[r2SCAN] YTcSi2 [Cmcm]: unit-cell volume = 292.5 Å³, number of formula units Z = 4, volume per atom = 18.28 Å³
[PET-OMAD-S (machine-learned potential)] ordered KI1.5Br0.5 [C2/m]: unit cell volume (12 atoms) = 590.4 Å³
[PBEsol] SrLaVO4 [I4mm]: unit cell volume = 182.9 Å³, number of formula units Z = 2
[HSE06+D3] MnCuP [P4/nmm]: unit cell volume (6 atoms) = 81.18 Å³
[PBEsol] ZnNiTe2 [P-3m1]: volume of the conventional unit cell (Z = 1) = 80.33 Å³
[PBEsol] AgTaO3 [R3c]: conventional cell volume (hexagonal axes, 30 atoms) = 358.5 Å³, volume per atom = 11.95 Å³
[r2SCAN] Li4BrCl3 [Pm-3m]: unit cell volume = 141.9 Å³, number of atoms in the cell = 8
[rev-vdW-DF2] Bi3InS6 [R3m]: unit-cell volume (hexagonal axes, 30 atoms) = 758.6 Å³, volume per atom = 25.29 Å³
[r2SCAN] Sc3RhO [I4/mcm]: conventional cell volume (20 atoms) = 321.8 Å³
[PET-OMat-S (machine-learned potential)] C14 ZrAl2: cell volume = 212.9 Å³, number of formula units Z = 4
[PBEsol] ordered Ba0.125Sr0.875Si2 [Pm]: cell volume V (24 atoms) = 600.5 Å³
[PBE] YAl4N5 [Immm]: unit-cell volume (Z = 2) = 197.6 Å³